First-principles data

Task: estimate the HSE06 result for Ba2LaSbO6 (R-3).
Answer: volume 16.0 Å³ per atom

Q: What does r²SCAN give for a random substitutional alloy of Co2Mn0.75V0.25Al (Fm-3m)?
A: The mean nearest-neighbour Co–Mn distance is 2.47 Å and the mean nearest-neighbour Co–V distance is 2.43 Å.

Q: What does r²SCAN give for HfCo2SiC (Cmcm)?
A: The electric field gradient Vzz at Hf is 14.3 ×10²¹ V/m², the ηQ(Hf) is 0.17, the absolute value of the nuclear quadrupole coupling constant of hafnium is 1169 MHz, the highest zero-field quadrupole resonance frequency of the Hf nuclei is 250 MHz, the electric field gradient Vzz at Co is 3.31 ×10²¹ V/m² and the ηQ(Co) is 0.01.

Task: estimate the r²SCAN result for Fe2Co3Al intermetallic (P-3m1).
Answer: maximum local moment m_max 3.00 μ_B, net magnetization 1.70 T, spin polarization ratio at the Fermi energy (absolute value) 100 % and energy by which FM order is favored over the best competing order 141.1 meV per magnetic atom

Task: estimate the r2SCAN+rVV10 result for SmSeCl (Pmmn).
Answer: b-axis hole effective mass 0.18 m₀ and hole effective mass along a 1.3 m₀

Q: What does r²SCAN give for Rb2ScSi4O10F (I4/m)?
A: The ab-plane effective electron mass is 0.53 m₀ and the effective mass of electrons along the crystallographic c axis is 0.50 m₀.

Q: What does LDA give for Va_Se (q = 0) in a sheet of Ta2Te2Se (30-atom cell, from the pure elements) (remark: doubtful: it includes the strain energy of another functional's geometry)?
A: The E_form is 3.33 eV.

Task: estimate the r²SCAN result for La2FeRu2 intermetallic (Immm).
Answer: computed E_gap 0.00 eV

Q: What does BEEF-vdW, with its ensemble's spread give for C40 CrSi2 (P6222)?
A: The formation energy is -0.34 eV per atom.
In experiments on CrSi2 (P6222), the formation enthalpy is -23.1 kcal/mol (298 K).

Q: What does r2SCAN+rVV10 give for HfSe2S (P2_1/m)?
A: The average Bader charge of Hf is 2.12 e, the average Bader charge of Se is -0.47 e and the average Bader charge of S is -1.17 e.

Task: estimate the r²SCAN result for Na2AgP2O7 (C2/c).
Answer: ΔE to next VB (same spin) 0.70 eV

Q: What does GGA-PBEsol give for NaAlSe2O8 (C2/m)?
A: The lowest zone-center optical phonon frequency (negative if imaginary) is 76.35 cm^-1, the orientationally averaged electronic relative permittivity εr,∞ is 2.896 and the static refractive index n(0) averaged over directions is 1.702.